DFT results

According to PBEsol, with independent particles, In1 La2 N1 (space group Cmcm, orthorhombic) (gap: HSE06, wavelength: 193, period: 100, width: 30, height: 150) has a film's refractive index n at 193 nm of 1.28 and a film's extinction coefficient k at 193 nm of 1.64.